compound  symmetry  case  functional  remark  impurity solution energy relative to its pure element [eV]
NiSi  Pmmn  dilute B solute on Si's site  r²SCAN  with a chemical potential of -0.16 eV for the replaced atom  1.12
orthorhombic Ni2Si  -  dilute limit of Ta doping  r²SCAN  it replaces Si; with a chemical potential of -1.27 eV for the replaced atom  0.35
η-AuSn4  #68  dilute limit of Ir doping  r²SCAN  it replaces Au; with a chemical potential of -0.29 eV for the replaced atom  -1.25
HfTi7N8  #225  dilute limit of Au doping  r²SCAN  it replaces N; with a chemical potential of -2.92 eV for the replaced atom  4.19
FeB-type TiSi  #62  dilute limit of Ta doping  r²SCAN  it replaces Ti; with a chemical potential of -1.54 eV for the replaced atom  -1.07
Y3Ge4  #63  dilute limit of As doping  r²SCAN  it replaces Ge; with a chemical potential of -0.22 eV for the replaced atom  -1.26
Fe7Al  I4/mmm  dilute Si solute  r²SCAN  it replaces Al; with a chemical potential of -0.83 eV for the replaced atom  -1.02
ZrNiBi  F-43m  dilute Al solute  r²SCAN  it replaces Bi; with a chemical potential of -0.38 eV for the replaced atom  -2.11
β-NiAl  -  dilute limit of Cu doping  r²SCAN  it replaces Ni; with a chemical potential of -0.83 eV for the replaced atom  -0.07
Cr2GaC  #194  dilute limit of Ir doping  r²SCAN  it replaces Ga; with a chemical potential of -0.42 eV for the replaced atom  -0.05
perovskite Ti3AlN  -  dilute limit of Au doping  r²SCAN  it replaces Al; with a chemical potential of -0.78 eV for the replaced atom  -1.47
Mg17Al12  #217  dilute limit of Si doping  r²SCAN  it replaces Al; with a chemical potential of 0.0 eV for the replaced atom  0.26
AlTiN2  #123  dilute limit of Pd doping  r²SCAN  it replaces Al; with a chemical potential of -2.23 eV for the replaced atom  0.61
Ti2Ag  #139  dilute limit of Al doping  r²SCAN  it replaces Ag; with a chemical potential of -0.13 eV for the replaced atom  -0.65
CsCl-type FeRh  -  dilute limit of Se doping  r²SCAN  it replaces Fe; with a chemical potential of -0.46 eV for the replaced atom  0.83